Calculated properties

We ran r2SCAN+U shifted to the HSE06 gap on CaMnO3 in Cmcm and found that its refractive index along the a axis at 589 nm is 3.08, its n (E ∥ b, λ = 589 nm) is 2.89 and its refractive index for 589 nm light polarised parallel to the c-axis is 2.88.